Computed values

| formula | symmetry | theory | remark | result |
|---|---|---|---|---|
| CsSbP2O8 | P-3 | optB88-vdW | - | conventional cell volume (12 atoms) 189.1 Å³; volume per atom 15.76 Å³ |
| WSi3C4 | Fmm2 | MACE-MPA-0 (machine-learned potential) | - | conventional cell volume 366.0 Å³; number of atoms in the cell 32; volume per atom 11.44 Å³ |
| t-hafnium dioxide | - | DFT-LDA | - | conventional cell volume 63.52 Å³; number of formula units Z 2 |
| Sc2CdO | R-3m | r²SCAN | - | conventional cell volume (hexagonal axes) 199.3 Å³; number of atoms in the cell 12 |
| PdTbSb | P63/mmc | r²SCAN | - | conventional cell volume (6 atoms) 137.2 Å³; volume per atom 22.87 Å³ |
| CsLiCdF6 | P312 | HSE | - | conventional cell volume (9 atoms) 168.1 Å³ |
| AlGaIn3P5 | Cm | PET-OMat-S (machine-learned potential) | - | conventional cell volume 480.4 Å³; number of formula units Z 2 |
| stannite CZGS | - | DFT-LDA | - | conventional cell volume 288.2 Å³; number of atoms in the cell 16 |
| Zr2CO6 | P-1 | r2SCAN+rVV10 | - | conventional cell volume 448.9 Å³; number of formula units Z 4 |
| purple plague (AuAl2) | Fm-3m | SevenNet-l3i5 (machine-learned potential) | - | conventional cell volume 222.9 Å³; number of atoms in the cell 12 |
| Ga2PAs | P-1 | PET-OMat-S (machine-learned potential) | - | conventional cell volume 148.1 Å³; number of formula units Z 2 |
| TePI | P3m1 | r2SCAN+D3(BJ) | - | conventional cell volume (3 atoms) 89.10 Å³; volume per atom 29.70 Å³ |
| Ga3ZnPt4Y2 | P-4m2 | GGA-PBEsol | - | conventional cell volume (10 atoms) 178.7 Å³ |
| Pd2BaS4 | P21/m | HSE | - | conventional cell volume 314.0 Å³; number of atoms in the cell 14; volume per atom 22.43 Å³ |
| In2GaNAs2 | I-4m2 | GGA-PBE | - | conventional cell volume (Z = 2) 271.4 Å³ |
| Ho3SnSe2 | Immm | r2SCAN+rVV10 | - | conventional cell volume 301.6 Å³; number of formula units Z 2 |
| PtVHf2 | P4/mmm | r²SCAN | - | conventional cell volume (4 atoms) 70.73 Å³ |
| inverse Heusler GaCoFe2 | - | OFR2 | - | conventional cell volume (Z = 4) 181.1 Å³ |
| CdHgSn2S2 | Pm | PET-OMat-S (machine-learned potential) | doubtful: it relaxed to a cell whose proportions differ from the given one's by over 8% | conventional cell volume 170.9 Å³; number of formula units Z 1 |
| Ir4ZrHf3Sb4 | P-42m | DFT-LDA | - | conventional cell volume 249.3 Å³; number of atoms in the cell 12 |
| HfLiCsF6 | P312 | SevenNet-0 (machine-learned potential) | - | conventional cell volume (9 atoms) 173.9 Å³; volume per atom 19.32 Å³ |
| GaSn2O6B | P-1 | r2SCAN+rVV10 | - | conventional cell volume 464.4 Å³; number of formula units Z 4 |
| zinc-blende GaSb | F-43m | PBEsol, at 300 K with vibrations, on the crystal relaxed again in that | - | conventional cell volume 229.8 Å³; number of formula units Z 4 |
| Sc2AgNaTe3Se | P4/mmm | r²SCAN | - | conventional cell volume (8 atoms) 203.1 Å³ |
| AlGa2As3 | P63mc | GGA-PBEsol | - | conventional cell volume (Z = 2) 272.6 Å³ |
| Pb4Nb2O9 | P-3m1 | SevenNet-l3i5 (machine-learned potential) | - | conventional cell volume (Z = 1) 247.6 Å³; volume per atom 16.51 Å³ |
| W3NaC2N2 | P-3m1 | r²SCAN | - | conventional cell volume (8 atoms) 85.36 Å³ |
| osmium | P63/mmc | GGA-PBEsol | - | conventional cell volume 27.77 Å³; number of atoms in the cell 2; volume per atom 13.89 Å³ |
| Rb3Sb2Br9 | P-3m1 | optB88-vdW | - | conventional cell volume (Z = 1) 505.5 Å³; volume per atom 36.11 Å³ |
| Ge3Sn | P3m1 | SevenNet-l3i5 (machine-learned potential) | - | conventional cell volume 211.8 Å³; number of formula units Z 2 |
| copper gallium ditelluride | P3m1 | r²SCAN | - | conventional cell volume 110.3 Å³; number of formula units Z 1 |
| PbCd2HfO6 | R3 | r²SCAN | - | conventional cell volume (hexagonal axes) 396.9 Å³; number of atoms in the cell 30 |